Calculated properties

InGaZnO<sub>4</sub> (space group P2/m), vacant indium site adjacent to a gallium antisite on the zinc site, an ordered alloy by HSE (remark: Ga_Zn–v_In(+2) can rearrange into a lower defect; the host may rearrange around Ga_Zn–v_In(+2); a lower state of Ga_Zn–v_In(+2) may be missing; Ga_Zn–v_In can rearrange into a lower defect) => net spin moment (charge +2) 2 μB
TlNbOBr<sub>4</sub> (space group C2), nanosheet, 2 layers by HSE => calculated band gap 1.89 eV
NaCaAlF6·H2O (space group P21/c) by r²SCAN => quadrupole coupling size (Ca) 0.635 MHz, highest NQR line (Ca) 0.124 MHz, field gradient Vzz (Al) 0.43 ×10²¹ V/m², field gradient's asymmetry (Al) 0.86, quadrupole coupling size (Al) 1.54 MHz, highest NQR line (Al) 0.416 MHz
SrNi<sub>2</sub>Al<sub>9</sub> (space group I4<sub>1</sub>/amd) by r²SCAN => reflectance (450 nm) 61 %, reflectance (550 nm) 66 %, reflectance (633 nm) 67 %, reflectance (650 nm) 67 %
TaTi2InB (space group P4/mmm) by GGA-PBEsol => lowest optical phonon at the zone centre (negative if imaginary) 111.1 cm⁻¹
P4/nmm SrTiN2(001) on P-4m2 AlGaAs2(001) [zincblende (100)] by r2SCAN+rVV10 => work of separation 1.35 J/m², shortest distance across 1.92 Å, interface dipole -2.74 eV
LaIrPdP2 (space group P4/nmm) by r²SCAN => colour CIELAB (L*) 67, colour CIELAB (a*) 3, colour CIELAB (b*) 1, colour CIELAB (C*) 3
VRhGe (space group F-43m), on the lattice of VCoGe by CAM-B3LYP => calculated band gap 3.87 eV
Cs<sub>2</sub>LiMoCl<sub>6</sub> (space group R-3m) by r2SCAN+U+rVV10 => mean Bader basin volume (Cs) 35.4 Å³, mean Bader basin volume (Li) 3.6 Å³, mean Bader basin volume (Mo) 13.9 Å³, mean Bader basin volume (Cl) 29.7 Å³
KMgCl<sub>3</sub> (space group P4/mbm), electrons in the conduction band by r2SCAN+SOC => Seebeck coefficient at 300 K (doping 1e+18 per cm³) -381 μV/K, Seebeck coefficient at 300 K (doping 1e+19 per cm³) -193 μV/K, Seebeck coefficient at 300 K (doping 1e+20 per cm³) -59 μV/K
Cu2AuAsS4 (space group I-42m) by r²SCAN => sunlight absorbed by an opaque piece 65 %, daylight through a 10 nm film 52 %, width of hyperbolic range 0.00 eV, mean interband ε2 from 800 to 2500 nm 11
NdFe3B4O12 (space group No. 155), at 600 K by r2SCAN+U => lattice thermal conductivity 2.1 W/(m K), isotopically pure lattice thermal conductivity 2.1 W/(m K), lattice thermal conductivity in 100 nm grains 2.0 W/(m K), lattice thermal diffusivity 0.60 mm²/s, isochoric heat capacity 3.45 MJ/(m³ K), heat capacity weighted anharmonic linewidth percent of frequency 5.2
CaMg<sub>2</sub>WN<sub>4</sub> (space group Pmn2<sub>1</sub>) by r²SCAN => shear modulus 50.2 GPa, Young's modulus 132 GPa, Poisson ratio 0.31, density 4.86 g/cm³, hydrostatic bulk modulus 112 GPa, universal anisotropy index 0.55
KNaOsCl<sub>6</sub> (space group P312) by r2SCAN+rVV10 => electron density of states mass 9.9 m_e, effective density of conduction states at 300 K 7.8e+20 per cm³, distance to the next conduction band of its spin 0.00 eV, hole mass 16 m_e, hole density of states mass 12 m_e, effective density of valence states at 300 K 1e+21 per cm³
TiVNbN<sub>3</sub> (space group P3m1), on the lattice of TiVCrN3 by LDA => density of states within about 0.2 eV of the Fermi level 0.505 states/eV per atom
fresnoite-type Ba<sub>2</sub>VSi<sub>2</sub>O<sub>8</sub> by r2SCAN+U => bulk modulus 90 GPa
PtRhCo8 (space group P4/m), +1% biaxial strain in the (001) plane by GGA-PBEsol (remark: doubtful) => energy relative to the unstrained cell 1.780 meV/atom
Ag2MnGeTe4 (space group Pmn21) by r2SCAN+rVV10 => bulk over shear modulus 3.42, longitudinal sound speed 3.27 km/s, transverse sound speed 1.50 km/s, mean sound speed 1.69 km/s, Debye temperature 161 K, minimum lattice thermal conductivity 0.36 W/(m K)
ordered In<sub>0.25</sub>Ga<sub>0.25</sub>Al<sub>0.5</sub>Sb<sub>0.5</sub>As<sub>0.5</sub> (space group P222), 2 + 2 superlattice by OFR2 => density of states within about 0.4 eV of the Fermi level 0.377 states/eV per atom
FeNiRh<sub>2</sub> (space group I4/mmm) by r²SCAN => unscreened plasma energy of free electrons 4.06 eV, plasmonic quality −ε1/ε2 at 633 nm 0.51, sunlight absorbed by an opaque piece 26 %, daylight through a 10 nm film 11 %, mean interband ε2 from 800 to 2500 nm 91
MoCr<sub>2</sub>Si (space group P4<sub>2</sub>/mmc) by r²SCAN => formation energy -0.15 eV/atom
GaN(100) (F-43m)/BP(100) (F-43m) heterostructure, fit 2 by r2SCAN+rVV10 with dielectric-dependent hybrid r2SCAN band edges (remark: this method missed its lab check) => conduction offset (film less substrate) -0.75 eV
C<sub>14</sub>H<sub>16</sub>N<sub>14</sub>Zn (space group C2/m) by r2SCAN+rVV10 => mean Bader basin volume (Zn) 9.2 Å³, mean Bader basin volume (C) 9.9 Å³, mean Bader basin volume (N) 13.4 Å³, mean Bader basin volume (H) 5.6 Å³
CoAg (space group R-3m) by LDA => orbital moment of the most magnetic element 0.087 μB
Cmc21 Si2N2O(100) on P63/mmc InGaO3(0001) by r2SCAN+rVV10 => shortest distance across 1.63 Å
Na<sub>3</sub>SmBr<sub>6</sub> (space group R-3), at 300 K by r2SCAN+rVV10 => lattice thermal conductivity 0.61 W/(m K), isotopically pure lattice thermal conductivity 0.61 W/(m K), lattice thermal conductivity in 100 nm grains 0.53 W/(m K), lattice thermal diffusivity 0.47 mm²/s, isochoric heat capacity 1.30 MJ/(m³ K), heat capacity weighted anharmonic linewidth percent of frequency 7.8
BaMg<sub>4</sub>Mn<sub>6</sub>O<sub>15</sub> (space group Im-3m) by r2SCAN+U => states at the Fermi level per eV per atom of its element (Ba 5d) 0.014, states at the Fermi level per eV per atom of its element (Mn 3d) 0.12, states at the Fermi level per eV per atom of its element (O 2p) 0.053
Heusler Ni<sub>2</sub>MnSn by r²SCAN => spin moment of Mn 3.85 μB
C<sub>6</sub>H<sub>11</sub>NO<sub>5</sub> (space group P1) by HSE06+D3 => calculated smallest direct gap 6.726 eV
Cu<sub>4</sub>MgGa<sub>2</sub>Al<sub>2</sub>O<sub>4</sub>(AsO<sub>4</sub>)<sub>4</sub> (space group P1) by r2SCAN+U => magnetisation 0.052 T, spin polarisation at Fermi level -100 %
C<sub>9</sub>H<sub>16</sub>O<sub>4</sub> (space group P-1) by r2SCAN+rVV10 => hole mass (along a) 14 m_e
ZnGe0.25Si0.75As2 (space group I-42d), random alloy by r²SCAN => mean nearest neighbour distances (Ge–As) 2.43 Å, mean nearest neighbour distances (Si–As) 2.37 Å